{"formula": "La3Ta2N6", "sg": "I4/mmm, No. 139", "xc": "DFT-r2SCAN", "energy above hull [meV/atom]": 0.0, "cohesive energy [eV/atom]": 6.77, "states at Fermi level [per eV per atom]": 0.16, "unenhanced Sommerfeld coefficient [mJ/(mol K²)]": 4.2, "density [g/cm³]": 8.57, "formation energy with spin-orbit coupling [eV/atom]": -1.642}
{"formula": "Mn3AlB4", "sg": "Pmmm, No. 47", "xc": "DFT-r2SCAN", "energy above hull [meV/atom]": 0.0, "cohesive energy [eV/atom]": 5.14, "states at Fermi level [per eV per atom]": 0.31, "unenhanced Sommerfeld coefficient [mJ/(mol K²)]": 5.84, "density [g/cm³]": 5.47}
{"formula": "ZrRu2Ge", "sg": "P4/mmm, No. 123", "xc": "PET-OMAD-S (machine-learned potential)", "lowest optical phonon at the zone centre (negative if imaginary) [cm⁻¹]": 118.2, "mean linear thermal expansion coefficient at 300 K [10⁻⁶/K]": 8.194, "thermal expansion coefficient across the c axis at 300 K [10⁻⁶/K]": 5.923, "thermal expansion coefficient along the c axis at 300 K [10⁻⁶/K]": 12.74, "mean Grüneisen parameter at 300 K": 1.977, "heat capacity at constant pressure at 300 K [J/(mol K)]": 94.88}
{"formula": "Ta3NbW2Ag2", "sg": "Pmm2, No. 25", "xc": "PBEsol+DMFT", "electronic heat capacity coefficient γ [mJ/(mol K²)]": 19.280}
{"formula": "ScHfIrCo", "sg": "F-43m", "case": "(110) surface, 9.0 Å film", "xc": "PBEsol+DMFT", "electronic heat capacity coefficient γ [mJ/(mol K²)]": 8.724}
{"formula": "NbIrSi2", "sg": "Pmc2_1, No. 26", "xc": "PBEsol+DMFT", "electronic heat capacity coefficient γ [mJ/(mol K²)]": 3.508}
{"formula": "Mn5As4", "sg": "I4/m, No. 87", "xc": "DFT-r2SCAN", "energy above hull [meV/atom]": 56, "cohesive energy [eV/atom]": 3.45, "states at Fermi level [per eV per atom]": 0.52, "unenhanced Sommerfeld coefficient [mJ/(mol K²)]": 11.07, "density [g/cm³]": 5.90}
{"formula": "Sr2RuGa", "sg": "R3m, No. 160", "xc": "PBEsol+DMFT", "electronic heat capacity coefficient γ [mJ/(mol K²)]": 10.932}